Calculated properties

Crystal, Symmetry, Case, Method, Remark, Result
Rh3Sn, P63/mmc, on the lattice of Ni3Sn, PBEsol, -, basal-plane resistivity due to electron-phonon scattering at 300 K 20.20 μΩ·cm; phonon-limited resistivity along the c axis at 300 K 9.409 μΩ·cm; electron-phonon coupling strength λ 0.368; electronic MFP λe (T = 300 K) 7.623 nm
W3NbCN3, Pmm2, -, r2SCAN+SOC, -, mean density of states in a window of roughly ±0.2 eV centred on EF 0.363 states/eV per atom
CoPtPdSi3, P4mm, -, r2SCAN, -, unit-cell edge length a 2.896 angstrom; lattice parameter c 9.210 angstrom; ρ 9.560 g/cm^3; average nearest-neighbour interatomic distance 2.516 angstrom; shortest Co–X distance (X in the first shell) 2.403 angstrom; longest Co–neighbour distance in the first coordination sphere 2.414 angstrom
Ir3RhS6, P-1, "temperature: 300, mass of: S, mass: 79.0", "Boltzmann equation in PET-MAD, on a structure that the potential relaxed and DFT didn't, with S's mass set to 79", -, "coherence fraction κC/κL at 300 K (MLIP, BTE, one element's mass changed) 0.82 %; four-phonon scattering fraction for heat-carrying phonons at 300 K (BTE, MLIP, one element's mass changed) 1.8 %; κ-weighted median phonon MFP at 300 K with mass substitution on one element (Boltzmann transport, ML force field) 79.1 nm; κL along a at 300 K (MLIP + BTE, one element's mass changed) 13.90 W/m-K; κph,b (300 K, BTE with an ML potential, modified mass for one atomic species) 19.27 W/m-K; phonon thermal conductivity in the c direction at 300 K from the Boltzmann transport equation using a machine-learned interatomic potential, with one element's mass altered 16.25 W/m-K"
Cd2BaSb2, P-3m1, -, r2SCAN+rVV10, -, principal EFG component Vzz at the Ba site 0.00 ×10²¹ V/m²; principal EFG component Vzz at the Cd site 1.48 ×10²¹ V/m²; cadmium electric field gradient (EFG) asymmetry parameter 0.00; principal EFG component Vzz at the Sb site -4.68 ×10²¹ V/m²; antimony electric field gradient (EFG) asymmetry parameter 0.00; Sb quadrupolar coupling magnitude 61.5 MHz
Y6FeGe2, P-62m, -, r2SCAN, -, cell volume per atom 25.7 Å3/atom
RhIn7GeO8, F-43m, -, r2SCAN shifted to the HSE06 gap, -, direct contribution to the absorption coefficient at 589 nm 4.9 per μm; limiting efficiency of a 0.5-micrometre-thick solar cell based on the direct absorption spectrum 26.1 %
ScHfAg, Pnma, "(010) surface, 9.5 Å film", HSE06, -, mean density of states in a window of roughly ±0.2 eV centred on EF 0.693 states/eV per atom
Ca2C3, Pa-3, -, r2SCAN, -, magnetization M 0.00 μ_B/atom
TaSb2, C2/m, holes, r2SCAN + SOC, "The undoped crystal's own electrons and holes change the coefficient by 10 μV/K or more up to 10²⁰ per cm³ at 300 K, up to 10²¹ at 600 K and up to 10²¹ at 900 K, and the second set's often at heavier doping and lower temperature too. Those values, of which some even have their sign reversed, hang on the overlap, and on giving electrons and holes the same relaxation time. HSE06 gives these bands no gap", Seebeck coefficient α for a doping density of 1e+18/cm³ at 900 K -26 μV/K; Seebeck coefficient α for a doping density of 1e+19/cm³ at 900 K -25 μV/K; Seebeck coefficient α for a doping density of 1e+20/cm³ at 900 K -18 μV/K; Seebeck coefficient α for a doping density of 1e+21/cm³ at 900 K 45 μV/K
Ga2Au2Y, I4/mmm, -, r2SCAN, -, number of 4d electrons per yttrium atom in filled states 2.0; occupied Y 4d band center relative to the Fermi level -2.32 eV; number of 5d electrons per gold atom in filled states 9.6; occupied Au 5d band center relative to the Fermi level -5.14 eV; number of 4s electrons per gallium atom in filled states 1.2; occupied Ga 4s band center relative to the Fermi level -7.21 eV
MgSr2H6(10-10) surface, P-3m1, "H termination above Sr, from the bulk band edges", r2SCAN, -, surface electron affinity χ -0.09 eV
NaCuMnSe2, Cm, -, r2SCAN, -, unit-cell edge length a 7.083 angstrom; unit-cell edge length b 4.095 angstrom; lattice parameter c 7.160 angstrom
hexagonal NbN (10-10)/perovskite GdGaO3 (100) stack, -, -, r2SCAN+rVV10 with HSE06 band edges, this method failed a lab check: a barrier's change between two metals on one substrate; 4f levels left out, Ec − EF at the interface 2.70 eV; EF − Ev at the interface 3.13 eV
Y3Si6N11, P4bm, holes, r2SCAN + SOC, -, Seebeck coefficient α for a doping density of 1e+18/cm³ at 600 K 660 μV/K; Seebeck coefficient α for a doping density of 1e+19/cm³ at 600 K 462 μV/K; Seebeck coefficient α for a doping density of 1e+20/cm³ at 600 K 266 μV/K; Seebeck coefficient α for a doping density of 1e+21/cm³ at 600 K 86 μV/K
MgGeIrO6, P-31c, -, r2SCAN, -, linear pressure coefficient of Eg -9.5 meV/GPa; calculated V(dE_g/dV) 1.23 eV; calculated derivative of the smallest direct gap with respect to ln V 1.06 eV; logarithmic volume derivative of the magnetic moment 0.32; bulk modulus B 130 GPa